{"compound": "Rb3Pr3P4S16", "space_group": "P-1, triclinic", "system": "Rb_Pr, site 2i at 0.26 0.72 0.26", "method": "HSE06", "remark": "4f levels left out", "(0/−) charge transition level above the VBM [eV]": 0.70, "(0/−) charge transition level below the CBM [eV]": 2.57, "(−/2−) charge transition level above the VBM [eV]": 0.81, "(−/2−) charge transition level below the CBM [eV]": 2.46}
{"compound": "RbPd4S2", "space_group": "Cmmm", "method": "r2SCAN", "ΔHf [eV atom⁻¹]": -0.52}
{"compound": "ZrAuCu2", "space_group": "Pmm2", "method": "PBEsol", "B0 [GPa]": 149}
{"compound": "Sr3Ga3Al", "space_group": "C2/m, monoclinic", "method": "r2SCAN with the coupling to phonons", "γ (r2SCAN, with SOC correction if any) [mJ/(mol K²)]": 11.19}
{"compound": "B20 PtAl", "system": "+3.6% uniaxial strain along [111]", "method": "MACE-MPA-0 (machine-learned potential)", "strain energy Es [meV atom⁻¹]": 9.613, "longitudinal stress in uniaxial tension (+) or compression (−) [GPa]": 5.599}
{"compound": "Tl2TeO2F4", "space_group": "C2/m, monoclinic", "method": "HSE06", "calculated bandgap energy [eV]": 4.06}
{"compound": "glassy 94Ta2O5–6Al2O3 (mol%)", "method": "r2SCAN+rVV10", "remark": "a learned potential made the glass", "harmonic phonon specific heat at 500 K [J/g·K]": 0.357, "harmonic phonon specific heat at 600 K [J/g·K]": 0.370}
{"compound": "BaMo2O2(P2O7)2", "space_group": "P2_1/c, monoclinic", "method": "r2SCAN+U", "remark": "without LO-TO splitting", "highest phonon wavenumber at q = 0 (without LO–TO splitting) [cm⁻¹]": 1254}
{"compound": "CaZnSi", "space_group": "P6_3/mmc, hexagonal", "method": "r2SCAN", "cell volume per atom [Å³ per atom]": 21.1}
{"compound": "Hg3ZnS4", "space_group": "Pmn2_1, orthorhombic", "method": "r2SCAN+rVV10", "net magnetization [μ_B/atom]": 0.00}
{"compound": "Ge/MgS heterojunction, coherently strained to (110)-oriented Ge", "method": "HSE06 with spin–orbit coupling", "valence band offset Ev(first layer) − Ev(second layer) [eV]": 3.32, "calculated bandgap of the first layer [eV]": 0.716, "calculated bandgap of the second layer [eV]": 4.53}
{"compound": "Hf5N4", "space_group": "I4/m, tetragonal", "method": "r2SCAN", "density of states at the Fermi level with spin-orbit coupling [per eV per atom]": 0.45, "cohesive energy including spin-orbit coupling [eV atom⁻¹]": 7.17}
{"compound": "monoclinic cupric fluoride(110)", "system": "terminated by half a plane of F, with half a plane of Cu, half a plane of F and Cu beneath", "method": "r2SCAN", "calculated band gap at the surface [eV]": 1.37}
{"compound": "CaCr2(P2O7)2", "space_group": "P1, triclinic", "method": "r2SCAN+U", "C44 [GPa]": 48.0, "C55 [GPa]": 58.0, "C66 [GPa]": 72.3, "C14 [GPa]": 9.5, "C15 [GPa]": 9.1, "C16 [GPa]": -5.6}
{"compound": "Ca2CuSi", "space_group": "R3m, rhombohedral", "method": "r2SCAN+rVV10", "color coordinate L*": 74, "a* value": -4, "CIELAB b*": 5, "colour coordinate C* (CIELAB)": 7}
{"compound": "LaSc2Ga6", "space_group": "P6/mmm, hexagonal", "method": "r2SCAN", "ρ × λ (worst axis) [×10⁻¹⁶ Ω m²]": 19.8}
{"compound": "KNaMg2Si4O10F2", "space_group": "C2/m", "system": "holes", "method": "HSE06 with spin–orbit coupling", "remark": "The holes are so heavy that they may hop rather than move in bands, which the calculation assumes", "peak τ-scaled power factor σS²/τ at 300 K [×10¹⁰ W/(m K² s)]": 5.3, "peak τ-scaled power factor σS²/τ at 600 K [×10¹⁰ W/(m K² s)]": 6.4, "peak τ-scaled power factor σS²/τ at 900 K [×10¹⁰ W/(m K² s)]": 8.5}
{"compound": "Y5B", "space_group": "R-3m", "method": "r2SCAN", "cell volume per atom [Å³ per atom]": 27.7}
{"compound": "Ni2FePdO6", "space_group": "R3, rhombohedral", "method": "r2SCAN+U", "ΔHf [eV atom⁻¹]": -1.06}
{"compound": "magnesium scandium sulfide thiospinel", "system": "Li_Mg", "method": "r2SCAN with HSE06 band edges", "no. of unpaired electrons for defect charge 0": 1, "no. of unpaired electrons for defect charge -1": 0.00}
{"compound": "SrMgIn2", "space_group": "P4/mmm, tetragonal", "method": "r2SCAN", "λ at the reflectance dip [nm]": 540, "R_min at the reflectivity dip [%]": 57}
{"compound": "MgHg2CdTe4", "space_group": "I-42m, tetragonal", "system": "Li_Hg", "method": "HSE06", "remark": "further charges may be stable", "(+/−) charge transition level above the VBM [eV]": 0.11, "(+/−) charge transition level below the CBM [eV]": 1.00}
{"compound": "HfZr3Pt2", "space_group": "P4mm", "method": "r2SCAN", "Hf 5d partial density of states at the Fermi level per eV per Hf atom": 0.43, "Zr 4d partial density of states at the Fermi level per eV per Zr atom": 0.48, "Pt 5d partial density of states at the Fermi level per eV per Pt atom": 0.20}
{"compound": "La2Pd4Al5", "space_group": "Fmmm, orthorhombic", "method": "r2SCAN", "ΔHf [eV atom⁻¹]": -0.85}
{"compound": "YMn3(BO3)4", "space_group": "R3, rhombohedral", "method": "r2SCAN+U", "electron occupation of the 2p subshell per oxygen atom": 5.0, "centre of gravity of the occupied O 2p states with respect to the top of the valence band [eV]": -3.90}
{"compound": "Cs2TaBr4F2", "space_group": "C2/m, monoclinic", "method": "r2SCAN+rVV10", "absolute value of the nuclear quadrupole coupling constant of tantalum [MHz]": 1913, "max. NQR freq. (Ta) [MHz]": 410, "principal component of the electric field gradient at the fluorine site [×10²¹ V/m²]": 2.04, "fluorine electric field gradient (EFG) asymmetry parameter": 0.18}
{"compound": "Na2CrF4", "space_group": "P2_1/c, monoclinic", "method": "r2SCAN+U", "net magnetization [μ_B/atom]": 0.57}
{"compound": "Zn3BeSe4", "space_group": "I-42m", "method": "r2SCAN", "mean Bader basin volume V_Bader of Zn [Å^3]": 14.4, "mean Bader basin volume V_Bader of Be [Å^3]": 2.4, "mean Bader basin volume V_Bader of Se [Å^3]": 31.0}
{"compound": "Lu4Cu3ZnSn4", "space_group": "P-43m", "method": "r2SCAN", "bulk resistivity at room temperature [μΩ-cm]": 18.5}
{"compound": "KTaWO6", "space_group": "Ima2, orthorhombic", "method": "r2SCAN", "minimum tungsten–oxygen bond distance d_min [angstrom]": 1.76, "minimum tantalum–oxygen bond distance d_min [angstrom]": 1.94, "minimum potassium–oxygen bond distance d_min [angstrom]": 2.76}
{"compound": "NiRuAl3", "space_group": "Cmcm, orthorhombic", "method": "HSE06", "density of electronic states g(E) within roughly 0.4 eV on either side of the Fermi level [states/eV per atom]": 0.363}
{"compound": "K2SnCl4·H2O", "space_group": "Pnma, orthorhombic", "method": "HSE06", "electronic dielectric constant": 2.84, "RI": 1.69, "birefringence Δn": 0.084, "reflectivity below the band gap": 0.065, "electronic contribution to the polarizability [Å³ per formula unit]": 20.7}